CuAuZn (I4mm) was studied in DFT-r2SCAN, where its atomic volume equals 14.2 Å³ per atom.
Ba2TlNbO6 (R-3) was studied in AM05, where its atomic volume equals 14.8 Å³ per atom.
Within r2SCAN+U, Cu3B2P2O9(HPO4)(OH)2 (Cc) is found to have an atomic volume of 9.6 Å³ per atom.
Within DFT-HSE06, NASICON-type TlTi2(PO4)3 is found to have an atomic volume of 13.2 Å³ per atom.